{"formula": "tetragonal Ho2NiAgSb2", "sg": "P-4m2", "xc": "GGA-PBEsol", "unit cell volume (6 atoms) [Å³]": 132.8}
{"formula": "double perovskite Ba2ScTaO6", "sg": "Fm-3m", "xc": "SCAN+rVV10", "unit cell volume (40 atoms) [Å³]": 554.3}
{"formula": "cubic CoPdSi", "sg": "F-43m", "xc": "GGA-PBEsol", "unit cell volume (Z = 4) [Å³]": 160.7, "volume per atom [Å³]": 13.39}
{"formula": "triclinic CuV2O6", "sg": "P-1", "xc": "r²SCAN", "unit cell volume (Z = 1) [Å³]": 110.5}
{"formula": "orthorhombic Ca2LaSe3", "sg": "Immm", "xc": "r²SCAN", "unit cell volume (12 atoms) [Å³]": 323.0}
{"formula": "cubic MnAl", "sg": "Pm-3m", "xc": "RPBE", "remark": "not the ground state", "unit cell volume (2 atoms) [Å³]": 27.87, "volume per atom [Å³]": 13.94}
{"formula": "cubic Ta2MoOs", "sg": "Fm-3m", "xc": "GGA-PBE", "unit cell volume (16 atoms) [Å³]": 262.5}
{"formula": "rhombohedral Y8C3NSe4", "sg": "R-3m", "xc": "r²SCAN", "unit cell volume (hexagonal axes) [Å³]": 951.4, "number of atoms in the cell": 48, "volume per atom [Å³]": 19.82}
{"formula": "orthorhombic TaSi2", "sg": "Cmcm", "xc": "r²SCAN+SOC", "unit cell volume (12 atoms) [Å³]": 178.9, "volume per atom [Å³]": 14.91}
{"formula": "monoclinic BaBiO3", "sg": "C2/m", "xc": "optB88-vdW", "unit cell volume (Z = 4) [Å³]": 348.2}
{"formula": "tetragonal ZrHf3N4", "sg": "I4/mmm", "xc": "GGA-PBEsol", "unit cell volume [Å³]": 184.0, "number of formula units Z": 2}
{"formula": "LaOs2Ge2", "sg": "I4/mmm", "xc": "r²SCAN", "unit cell volume [Å³]": 188.9, "number of atoms in the cell": 10}
{"formula": "monoclinic Pb2SeS", "sg": "C2/m", "xc": "HSE06", "unit cell volume (16 atoms) [Å³]": 447.2}
{"formula": "B2O3", "sg": "Fdd2", "xc": "r²SCAN", "unit cell volume [Å³]": 429.2, "number of formula units Z": 8}
{"formula": "monoclinic SmAgUO5", "sg": "P2_1/c", "xc": "r²SCAN", "unit cell volume (32 atoms) [Å³]": 482.6, "volume per atom [Å³]": 15.08}
{"formula": "tetragonal Ca2AgCd", "sg": "P4/mmm", "xc": "r²SCAN+SOC", "unit cell volume [Å³]": 105.5, "number of formula units Z": 1}
{"formula": "Ba2CoO4", "sg": "P21/c", "xc": "r²SCAN", "unit cell volume [Å³]": 474.6, "number of atoms in the cell": 28}
{"formula": "monoclinic C9H8AgN5O3S2", "sg": "P2_1", "xc": "r²SCAN+rVV10", "unit cell volume (Z = 2) [Å³]": 600.3}
{"formula": "trigonal BiNi8CuSn2", "sg": "P3m1", "xc": "GGA-PBEsol", "unit cell volume [Å³]": 155.2, "number of formula units Z": 1}
{"formula": "Y3Ir2Ga7", "sg": "Cmmm", "xc": "r²SCAN", "unit cell volume (24 atoms) [Å³]": 463.7}
{"formula": "orthorhombic NiCuAl", "sg": "Imm2", "xc": "HSE06", "unit cell volume (Z = 2) [Å³]": 71.59}
{"formula": "Ga3N2P", "sg": "Imm2", "xc": "r²SCAN", "unit cell volume (12 atoms) [Å³]": 167.6, "volume per atom [Å³]": 13.96}
{"formula": "cubic NpCo2Al", "sg": "Fm-3m", "xc": "r²SCAN", "unit cell volume (16 atoms) [Å³]": 245.0, "volume per atom [Å³]": 15.31}
{"formula": "orthorhombic Al6PAs5", "sg": "C222", "xc": "r²SCAN", "unit cell volume [Å³]": 538.6, "number of formula units Z": 2}
{"formula": "orthorhombic RbKPdBr4", "sg": "Pmmm", "xc": "HSE06", "unit cell volume [Å³]": 260.2, "number of formula units Z": 1}
{"formula": "rhombohedral Al4BiAs2Sb", "sg": "R3m", "xc": "MACE-MPA-0 (machine-learned potential)", "unit cell volume (hexagonal axes, 24 atoms) [Å³]": 649.1}
{"formula": "monoclinic Y5TeSe5", "sg": "C2/m", "xc": "r²SCAN", "unit cell volume [Å³]": 593.0, "number of formula units Z": 2}
{"formula": "Nd4Sb2O", "sg": "I4/mmm", "xc": "r²SCAN", "unit cell volume [Å³]": 381.1, "number of formula units Z": 2, "volume per atom [Å³]": 27.22}
{"formula": "tetragonal Rb2AgNbO4", "sg": "I-42m", "xc": "TM", "unit cell volume [Å³]": 324.2, "number of atoms in the cell": 16}
{"formula": "NbNBr", "sg": "R-3m", "xc": "r²SCAN", "unit cell volume (hexagonal axes) [Å³]": 326.3, "number of atoms in the cell": 18}
{"formula": "rhombohedral KAsF6", "xc": "GGA-PBE", "unit cell volume (hexagonal axes) [Å³]": 372.1, "number of formula units Z": 3}
{"formula": "monoclinic AgHgPS2O2", "sg": "C2", "xc": "LAK", "remark": "doubtful: it relaxed to a cell whose proportions differ from the given one's by over 8%", "unit cell volume (14 atoms) [Å³]": 283.9, "volume per atom [Å³]": 20.28}